According to DFT-r2SCAN, tetragonal YSc₂InN₄ (space group #123) has a cell volume V of 101.3 Å³, a number of formula units Z of 1 and a volume per atom of 12.67 Å³.
At the r2SCANh level, monoclinic Cs₂Hf₃Ge₃TeO₁₆ (space group #8) shows a cell volume V (Z = 2) of 1098 Å³.